Simulation summary

DFT (r2SCAN) gives HfAl2 (I41/amd) a volume of 17.4 Å³/atom.
r²SCAN+D3(BJ) predicts that monoclinic ordered Hf0.25Zr0.25Ti0.5Se0.5Te1.5 (Pm) (2 + 2 superlattice) has a volume of 27.7 Å³/atom.
DFT (r2SCAN) predicts that monoclinic Ga1 Ge1 La2 (P2_1/m) has an electrons per atom (filled shells, La 5d) of 2.1, a band centre from the Fermi level (filled shells, La 5d) of -1.62 eV, an electrons per atom (filled shells, La 4f) of 0.1, a band centre from the Fermi level (filled shells, La 4f) of -1.28 eV, an electrons per atom (filled shells, Ga 4s) of 1.1 and a band centre from the Fermi level (filled shells, Ga 4s) of -5.92 eV.
r²SCAN+rVV10 with HSE06 band edges gives orthorhombic RbO(011) deposited on orthorhombic CuSbS2(001) a valence offset (film less substrate) of -0.20 eV and a conduction offset (film less substrate) of 1.66 eV.
DFT (r2SCAN) gives rhombohedral C4 Nb1 Zr3 (R-3m) a shear modulus of 187 GPa and a Young's modulus of 450 GPa.
r²SCAN, against HSE06's band edges gives interstitial N in BaMgO2 (P3121) a defect's donor level, below the conduction-band bottom of 2.79 eV, a defect's acceptor level, above the valence-band top of 2.79 eV and a defect's deepest level, from the nearer band edge of 1.92 eV.
r²SCAN+U+rVV10 predicts that trigonal Ag1 Cl6 Cs1 Mo1 (P312) has a volume of 32.7 Å³/atom.
r²SCAN+U+rVV10 gives triclinic I3 Mn3 O9 Sb5 (P-1) a mean Bader basin volume (Mn) of 11.6 Å³, a mean Bader basin volume (Sb) of 21.5 Å³, a mean Bader basin volume (O) of 13.8 Å³ and a mean Bader basin volume (I) of 46.0 Å³.
DFT (r2SCAN) predicts that cubic Al1 Li1 Si1 (F-43m) has an electrons per atom (filled shells, Al 3p) of 2.1, a band centre from the valence band top (filled shells, Al 3p) of -3.95 eV, an electrons per atom (filled shells, Si 3p) of 3.5 and a band centre from the valence band top (filled shells, Si 3p) of -2.96 eV.
DFT (r2SCAN) predicts that monoclinic La2 Mg3 Rh2 (C2/m) has a resistivity times mean free path along worst axis of 25.4 ×10⁻¹⁶ Ω m².
DFT (r2SCAN) predicts that hexagonal Al1 I3 O9 (P6_3) has an electron density of states mass of 0.89 m_e, an effective density of conduction states at 300 K of 2.1e+19 per cm³, a distance to the next conduction band of 0.11 eV, a hole mass of 10 m_e, a hole density of states mass of 19 m_e and an effective density of valence states at 300 K of 2e+21 per cm³.
DFT (r2SCAN) gives the (110) surface of Ba2AgMoO6 (C2/m) (ending in half a plane of Ag over BaO2) an outer atoms move out from slab middle (Ag) of -0.14 Å.